Calculated properties

## monoclinic Cl₇ScTl₄ [C2/m, No. 12]
r2SCAN+rVV10 shifted to the HSE06 gap results
principal refractive index at 589 nm (axis inclined 25° to c): 2.02
real part of the refractive index for E ∥ b at 589 nm: 2.05
refractive index at 589 nm in a direction 40° from the a axis: 2.12

## monoclinic C₃H₅N₇O₇ [Pc, No. 7]
r2SCAN+rVV10 shifted to the HSE06 gap results
principal refractive index at 589 nm (axis inclined 44° to c): 1.70
refractive index at 589 nm in a direction 18° from the a axis: 1.96
real part of the refractive index for E ∥ b at 589 nm: 2.04

## Li2Mg3PuO6 [C2/m]
r2SCAN shifted to the HSE06 gap results
real part of the refractive index for E ∥ b at 589 nm: 1.81
real part of the refractive index for E ∥ a at 589 nm: 1.82
refractive index along c* at a wavelength of 589 nm: 1.89

## triclinic Br₈Fe₂RbSn [P1, No. 1]
r2SCAN+U+rVV10 shifted to the HSE06 gap results
refractive index at 589 nm in a direction 48° from the a axis: 2.23
index of refraction at 589 nm along a principal axis tilted 29° from b: 2.27
principal refractive index at 589 nm (axis inclined 23° to c): 2.29

## MnV2S4 [C2/m]
r2SCAN shifted to the HSE06 gap results
principal refractive index at 589 nm (axis inclined 53° to c): 3.34
real part of the refractive index for E ∥ b at 589 nm: 3.63
refractive index at 589 nm in a direction 28° from the a axis: 3.85

## ZrSnS3 [P21/m]
r2SCAN+rVV10 shifted to the HSE06 gap results
principal refractive index at 589 nm (axis inclined 4° to c): 2.95
real part of the refractive index for E ∥ b at 589 nm: 3.70
refractive index at 589 nm nearly normal to the bc plane: 5.22

## triclinic C₉H₁₁Cl₃N₂O₅ [P1̄, No. 2]
r2SCAN+rVV10 shifted to the HSE06 gap results
refractive index at 589 nm in a direction 26° from the a axis: 1.58
principal refractive index at 589 nm (axis inclined 30° to c): 1.86
index of refraction at 589 nm along a principal axis tilted 26° from b: 1.90

## triclinic MoO₅S [P1̄, No. 2]
r2SCAN+U shifted to the HSE06 gap results
principal refractive index at 589 nm (axis inclined 43° to c): 2.61
index of refraction at 589 nm along a principal axis tilted 43° from b: 1.85
refractive index at 589 nm in a direction 37° from the a axis: 1.86

## orthorhombic AlAsOYb [Pmc2₁, No. 26]
r2SCAN shifted to the HSE06 gap results
real part of the refractive index for E ∥ a at 589 nm: 2.82
real part of the refractive index for E ∥ b at 589 nm: 2.48
refractive index n in the crystallographic c direction at λ = 589 nm: 2.52

## orthorhombic GeIr [Pnma, No. 62]
DFT-r2SCAN results
remark: doubtful
n at 589 nm: 3.493

## monoclinic Ba₄O₁₀Pd₂Pt [P2₁/c, No. 14]
r2SCAN shifted to the HSE06 gap results
refractive index along a* (λ = 589 nm): 2.55
refractive index n in the crystallographic c direction at λ = 589 nm: 2.65
real part of the refractive index for E ∥ b at 589 nm: 2.75

## orthorhombic In₂O₅Sn [Pnma, No. 62]
r2SCAN shifted to the HSE06 gap results
real part of the refractive index for E ∥ a at 589 nm: 2.06
real part of the refractive index for E ∥ b at 589 nm: 2.09
refractive index n in the crystallographic c direction at λ = 589 nm: 2.08

## orthorhombic Np₂O₉P₂ [Cmce, No. 64]
r2SCAN shifted to the HSE06 gap results
real part of the refractive index for E ∥ a at 589 nm: 1.70
real part of the refractive index for E ∥ b at 589 nm: 1.87
refractive index n in the crystallographic c direction at λ = 589 nm: 1.77

## rhombohedral ClCsFI [R3m, No. 160]
r2SCAN+rVV10 shifted to the HSE06 gap results
refractive index at 589 nm (E ⊥ c): 1.68
refractive index n in the crystallographic c direction at λ = 589 nm: 2.14

## monoclinic NH₄La(C₂O₄)₂ [P2₁/c, No. 14]
r2SCAN+rVV10 shifted to the HSE06 gap results
refractive index at 589 nm in a direction 29° from the a axis: 1.60
real part of the refractive index for E ∥ b at 589 nm: 1.68
principal refractive index at 589 nm (axis inclined 28° to c): 1.80

## C8H20N10Ni [P21/c]
r2SCAN+rVV10 shifted to the HSE06 gap results
refractive index at 589 nm nearly normal to the bc plane: 1.68
real part of the refractive index for E ∥ b at 589 nm: 1.71
principal refractive index at 589 nm (axis inclined 7° to c): 1.81

## GeTe2 [Fdd2]
r2SCAN+rVV10 shifted to the HSE06 gap results
real part of the refractive index for E ∥ a at 589 nm: 3.94
real part of the refractive index for E ∥ b at 589 nm: 3.93
refractive index n in the crystallographic c direction at λ = 589 nm: 3.64

## Li2SiOS2 [Cmc21]
r2SCAN shifted to the HSE06 gap results
real part of the refractive index for E ∥ a at 589 nm: 2.04
real part of the refractive index for E ∥ b at 589 nm: 1.88
refractive index n in the crystallographic c direction at λ = 589 nm: 1.85

## orthorhombic Ce₂HLiO₃ [Immm, No. 71]
r2SCAN shifted to the HSE06 gap results
real part of the refractive index for E ∥ a at 589 nm: 2.58
real part of the refractive index for E ∥ b at 589 nm: 2.69
refractive index n in the crystallographic c direction at λ = 589 nm: 2.68

## YAl3O6 [C2/c]
r2SCAN shifted to the HSE06 gap results
refractive index at 589 nm in a direction 16° from the a axis: 1.76
real part of the refractive index for E ∥ b at 589 nm: 1.77
principal refractive index at 589 nm (axis inclined 30° to c): 1.80

## monoclinic F₇ScSn [P2₁/c, No. 14]
r2SCAN shifted to the HSE06 gap results
refractive index at 589 nm nearly normal to the ab plane: 1.51
real part of the refractive index for E ∥ b at 589 nm: 1.51
refractive index at 589 nm in a direction 6° from the a axis: 1.52

## trigonal As₄Ca₃Cu₂Mg₂ [P3̄m1, No. 164]
r2SCAN shifted to the HSE06 gap results
refractive index at 589 nm (E ⊥ c): 3.79
refractive index n in the crystallographic c direction at λ = 589 nm: 3.48

## rhombohedral RbSeTeU [R3m, No. 160]
r2SCAN+rVV10 shifted to the HSE06 gap results
refractive index at 589 nm (E ⊥ c): 1.79
refractive index n in the crystallographic c direction at λ = 589 nm: 2.22

## monoclinic Au₂O₄Y [C2/c, No. 15]
r2SCAN shifted to the HSE06 gap results
principal refractive index at 589 nm (axis inclined 21° to c): 2.64
real part of the refractive index for E ∥ b at 589 nm: 3.21
refractive index at 589 nm in a direction 64° from the a axis: 3.86

## triclinic C₁₂H₂₆Br₂CaN₆O₈ [P1̄, No. 2]
r2SCAN+rVV10 shifted to the HSE06 gap results
index of refraction at 589 nm along a principal axis tilted 29° from b: 1.57
principal refractive index at 589 nm (axis inclined 33° to c): 1.69
refractive index at 589 nm in a direction 42° from the a axis: 1.72

## tetragonal Na₄S₄V [I4̄2m, No. 121]
r2SCAN+rVV10 shifted to the HSE06 gap results
refractive index at 589 nm (E ⊥ c): 2.03
refractive index n in the crystallographic c direction at λ = 589 nm: 2.08

## O₆ReSr₂Y double perovskite
r2SCAN shifted to the HSE06 gap results
refractive index at 589 nm in a direction 44° from the a axis: 1.09
refractive index at 589 nm nearly normal to the ab plane: 1.68
index of refraction at 589 nm along a principal axis tilted 44° from b: 2.59

## Ba2Ti6O11N2 [Cm]
r2SCAN shifted to the HSE06 gap results
real part of the refractive index for E ∥ a at 589 nm: 2.33
refractive index along c* at a wavelength of 589 nm: 2.47
real part of the refractive index for E ∥ b at 589 nm: 2.51

## monoclinic Na₄PbSe₆Si₂ [C2, No. 5]
r2SCAN+rVV10 shifted to the HSE06 gap results
refractive index along c* at a wavelength of 589 nm: 2.51
real part of the refractive index for E ∥ b at 589 nm: 2.67
real part of the refractive index for E ∥ a at 589 nm: 2.68

## orthorhombic Be₂Cl₆Te₇ [Pnnm, No. 58]
r2SCAN+rVV10 shifted to the HSE06 gap results
real part of the refractive index for E ∥ a at 589 nm: 4.01
real part of the refractive index for E ∥ b at 589 nm: 2.64
refractive index n in the crystallographic c direction at λ = 589 nm: 3.77

## KCaAlTe3 [Cmcm]
r2SCAN+rVV10 shifted to the HSE06 gap results
real part of the refractive index for E ∥ a at 589 nm: 2.55
real part of the refractive index for E ∥ b at 589 nm: 2.49
refractive index n in the crystallographic c direction at λ = 589 nm: 2.56

## orthorhombic AgBiTe₂ (silver bismuth telluride) [Pnma, No. 62]
r2SCAN+rVV10 shifted to the HSE06 gap results
real part of the refractive index for E ∥ a at 589 nm: 5.28
real part of the refractive index for E ∥ b at 589 nm: 5.51
refractive index n in the crystallographic c direction at λ = 589 nm: 5.68